{"compound": "TiC0.233N0.767", "space_group": "Fm-3m", "system": "random alloy", "method": "r²SCAN", "average titanium–carbon nearest-neighbour (NN) separation [Å]": 2.12, "average titanium–nitrogen nearest-neighbour (NN) separation [Å]": 2.13}
{"compound": "InNb0.1Ta0.9O4", "space_group": "P2/c", "system": "random solid solution", "method": "r²SCAN", "average tantalum–oxygen nearest-neighbour (NN) separation [Å]": 2.00, "average niobium–oxygen nearest-neighbour (NN) separation [Å]": 2.01}
{"compound": "SrSi0.25Ge0.75O3", "space_group": "C2/c", "system": "random alloy", "method": "r²SCAN", "average silicon–oxygen nearest-neighbour (NN) separation [Å]": 1.64, "average germanium–oxygen nearest-neighbour (NN) separation [Å]": 1.76}
{"compound": "CuGaS0.5Te1.5", "space_group": "I-42d", "system": "random solid solution", "method": "r²SCAN+rVV10", "average copper–tellurium nearest-neighbour (NN) separation [Å]": 2.56, "average copper–sulfur nearest-neighbour (NN) separation [Å]": 2.31, "average gallium–tellurium nearest-neighbour (NN) separation [Å]": 2.62, "average gallium–sulfur nearest-neighbour (NN) separation [Å]": 2.36}
{"compound": "ZrS1.744O0.256", "space_group": "P-3m1", "system": "random alloy", "method": "r²SCAN+rVV10", "average zirconium–sulfur nearest-neighbour (NN) separation [Å]": 2.57, "average zirconium–oxygen nearest-neighbour (NN) separation [Å]": 2.12}
{"compound": "Hf0.25Nb0.75B2", "space_group": "P6/mmm", "system": "random solid solution", "method": "r²SCAN", "average niobium–boron nearest-neighbour (NN) separation [Å]": 2.46, "average hafnium–boron nearest-neighbour (NN) separation [Å]": 2.46}
{"compound": "SnTe0.1Se0.9", "space_group": "Pnma", "system": "random solid solution", "method": "r²SCAN+rVV10", "average tin–selenium nearest-neighbour (NN) separation [Å]": 2.77, "average tin–tellurium nearest-neighbour (NN) separation [Å]": 2.95}
{"compound": "Cd0.107Mg0.893SiAs2", "space_group": "I-42d", "system": "random alloy", "method": "r²SCAN", "average cadmium–arsenic nearest-neighbour (NN) separation [Å]": 2.65, "average magnesium–arsenic nearest-neighbour (NN) separation [Å]": 2.62}